formula; symmetry; system; theory; remark; result; measured
calcium arsenide (Ca2As); I4/mmm; n-type carriers; r²SCAN + spin-orbit coupling; The undoped crystal's own electrons and holes change the coefficient by 10 μV/K or more up to 10²⁰ per cm³ at 300 K, up to 10²⁰ at 600 K and up to 10²¹ at 900 K, and the second set's often at heavier doping and lower temperature too. Those values hang on the overlap, and on giving electrons and holes the same relaxation time. r2SCAN can close a real gap. HSE06 gives these bands a gap of 0.39 eV; "Seebeck coefficient α for a doping density of 1e+18/cm³ at 600 K -25 μV K⁻¹; Seebeck coefficient α for a doping density of 1e+19/cm³ at 600 K -26 μV K⁻¹; Seebeck coefficient α for a doping density of 1e+20/cm³ at 600 K -38 μV K⁻¹; Seebeck coefficient α for a doping density of 1e+21/cm³ at 600 K -49 μV K⁻¹"; -
silver gold aluminum oxide (AgAuAl2O4); P-6m2; -; r2SCAN; -; "phonon contribution to the Helmholtz free energy (T = 50 K) 72 meV/atom; phonon contribution to the Helmholtz free energy (T = 100 K) 70 meV/atom; phonon contribution to the Helmholtz free energy (T = 200 K) 62 meV/atom; phonon contribution to the Helmholtz free energy (T = 298 K) 46 meV/atom; phonon contribution to the Helmholtz free energy (T = 600 K) -35 meV/atom; phonon contribution to the Helmholtz free energy (T = 1000 K) -198 meV/atom"; -
chalcopyrite-type zinc silicon diphosphide; -; -; DD-r²SCANH with spin-orbit coupling; -; calculated band-gap energy 2.04 eV; band gap = 2.1 eV (chalcopyrite)
LaAgTe; P4/nmm; +0.75% uniaxial strain along [100]; r2SCAN; -; "cell parameter along the c axis 8.946 Å; crystallographic density Dx 6.959 g/cc; mean nearest-neighbour (NN) spacing 3.219 Å; shortest La nearest-neighbour distance 3.249 Å; longest La–neighbour distance in the first coordination sphere 3.341 Å; mean ε_trans -0.286 %"; -